Within r²SCAN with HSE06 band edges, the Ti$_2$AlC/InAlP$_2$(001) interface (remark: this method failed a lab check: a barrier's change between two contacts on one III–V crystal; this method failed a lab check: a barrier's change between two nitrides or other such compounds on Si or Ge) is found to have an electron barrier of 0.93 eV and a hole barrier of 1.30 eV.
C_Si at the Y$_3$Si$_5$(0001)/Si(111) interface (1.3×10¹⁴ atoms/cm²) was studied in DFT (r2SCAN) (remark: another sort of site lies lower; an idealized interface; this method failed its lab check), where its electron barrier equals 0.13 eV and its hole barrier equals 0.65 eV.
P6/mmm YB2(11-20) on I-42m Cu2CdGeSe4(001) was studied in r²SCAN+rVV10 with HSE06 band edges (remark: this method failed a lab check: a barrier's change between two metals on one substrate), where its electron barrier equals 0.10 eV and its hole barrier equals 0.73 eV.
Within DFT (r2SCAN), N in place of Si at the interface of C49-TiSi2(021) on Si(110) (1.19×10¹⁴ per cm²) (remark: another sort of site lies lower; a lone dopant may differ; an idealized interface; this method failed its lab check) is found to have an electron barrier of 0.26 eV and a hole barrier of 0.52 eV.
tetragonal MoO$_2$(101)/M'-GdTaO$_4$(001) was studied in r²SCAN+rVV10 with HSE06 band edges (remark: this method failed a lab check: a barrier's change between two metals on one substrate; 4f levels left out), where its electron barrier equals 0.99 eV and its hole barrier equals 4.61 eV.
TaC on BAs(001) was studied in r²SCAN with HSE06 band edges (remark: this method failed a lab check: a barrier's change between two contacts on one III–V crystal; this method failed a lab check: a barrier's change between two nitrides or other such compounds on Si or Ge), where its electron barrier equals 1.20 eV and its hole barrier equals 0.56 eV.
the AuIn$_2$/Ge(100) interface was studied in r²SCAN with HSE06 band edges (remark: this method failed its lab check), where its electron barrier equals 0.70 eV and its hole barrier equals -0.05 eV.
marcasite-type NiSb$_2$(010)/rhombohedral Th$_3$N$_4$(01$\bar{1}$5) was studied in r²SCAN+rVV10 with HSE06 band edges (remark: this method failed a lab check: a barrier's change between two metals on one substrate), where its electron barrier equals 1.32 eV and its hole barrier equals 0.917 eV.
fcc Cu(100)/hexagonal SrAs(10$\bar{1}$0) was studied in r²SCAN+rVV10 with HSE06 band edges (remark: this method failed a lab check: a barrier's change between two metals on one substrate), where its electron barrier equals 0.0570 eV and its hole barrier equals 0.514 eV.
Within r²SCAN+rVV10 with HSE06 band edges, a Pb(111)/Pb-terminated tetragonal perovskite-structured PbTiO$_3$(100) stack is found to have an electron barrier of 1.37 eV.
Within r²SCAN with HSE06 band edges, the Fe$_3$Si/ZnSe(110) interface (remark: this method failed a lab check: a barrier's change between two contacts on one III–V crystal; this method failed a lab check: a barrier's change between two nitrides or other such compounds on Si or Ge) is found to have an electron barrier of 0.993 eV and a hole barrier of 1.30 eV.
the V$_3$Si/Si(100) interface, with Mg segregation was studied in r²SCAN with HSE06 band edges (remark: this method failed its lab check), where its electron barrier equals 0.41 eV and its hole barrier equals 0.71 eV.